{"formula": "La10Sn4N3", "sg": "I4/mmm", "xc": "r²SCAN", "formation energy [eV per atom]": -1.12}
{"formula": "Sc3In6Zr6CTe18", "sg": "Cm", "case": "no spin", "xc": "r²SCAN+rVV10", "formation energy [eV per atom]": -0.81}
{"formula": "Fe4Ni3", "sg": "P-1", "xc": "r²SCAN", "formation energy [eV per atom]": -0.06}
{"formula": "RbYPo2", "sg": "R-3m", "xc": "r²SCAN+rVV10", "formation energy [eV per atom]": -1.38}
{"formula": "Sc6Zn5In", "sg": "Cmmm", "xc": "PBEsol", "formation energy [eV per atom]": -0.40}
{"formula": "NiRu15Si16", "sg": "Fm-3m", "xc": "r²SCAN", "formation energy [eV per atom]": -0.60}
{"formula": "double perovskite NaLa2TaO6", "xc": "r²SCAN", "formation energy [eV per atom]": -3.35}
{"formula": "Bi2HgF12", "sg": "P-1", "xc": "r²SCAN+rVV10", "formation energy [eV per atom]": -1.94}
{"formula": "Li2CrO3", "sg": "C2/m", "xc": "r²SCAN+U", "formation energy [eV per atom]": -2.23}
{"formula": "Ba4Sb2F", "sg": "I4/mmm", "xc": "r²SCAN+rVV10", "formation energy [eV per atom]": -1.79}
{"formula": "Ba3FeWN5", "sg": "P-1", "xc": "r²SCAN", "formation energy [eV per atom]": -0.97}
{"formula": "Li6FeH8", "sg": "Fm-3m", "xc": "r²SCAN", "formation energy [eV per atom]": -0.40}